## La2NS (R-3m)
r2SCAN results
volume of the unit cell (hexagonal axes, 12 atoms): 262.2 Å³

## ZnIn2Se4 (P3m1)
HSE06+D3 results
volume of the unit cell: 176.8 Å³
number of atoms in the cell: 7